CaZr4O9 (space group P4/n)
functional: hybrid DFT (HSE06)
unit cell volume: 337.1 Å³
number of formula units Z: 2

Ca2AuBi (space group Fm-3m)
functional: PET-MAD-S 1.6 (machine-learned potential)
unit cell volume: 439.0 Å³
number of formula units Z: 4

MgNbVO2F8 (space group Cm)
functional: MACE-MPA-0+D3(BJ) (machine-learned potential)
remark: doubtful: it relaxed to a cell whose proportions differ from the given one's by over 8%
unit cell volume: 432.4 Å³
number of atoms in the cell: 26

Cs3Ca4F12 (space group Im-3m)
functional: DFT (r2SCAN)
unit cell volume (Z = 2): 738.0 Å³